Calculated properties

At the r2SCAN level, In2Tc2O7 [Fd-3m] shows a magnetic moment of 0.00 μB/formula unit.

According to r2SCAN, Ca4HfZrO8 [Pbam] has a magnetic moment of 0.00 μB/formula unit.